First-principles data

[PET-MAD-S 1.6 (machine-learned potential)] K₄CdP₂ in #166: volume of the unit cell (hexagonal axes) = 755.9 Å³, number of formula units Z = 3
[PET-MAD-S 1.6 (machine-learned potential)] SrYF₅ in #12: volume of the unit cell = 275.8 Å³, number of atoms in the cell = 14, volume per atom = 19.70 Å³
[r2SCAN] Gd₂Ir₃Zn in #166: volume of the unit cell (hexagonal axes, Z = 3) = 323.8 Å³, volume per atom = 17.99 Å³
[r2SCAN] HgRh₂O₄ in #227: volume of the unit cell = 697.2 Å³, number of formula units Z = 8